compound	symmetry	functional	mean Bader atomic volume of nitrogen [Å³]	mean Bader atomic volume of hydrogen [Å³]	mean Bader atomic volume of zinc [Å³]	mean Bader atomic volume of carbon [Å³]	mean Bader atomic volume of bromine [Å³]
orthorhombic C₂H₈Br₂N₂Zn	Ima2	r²SCAN+rVV10	12.8	4.9	12.6	7.4	37.4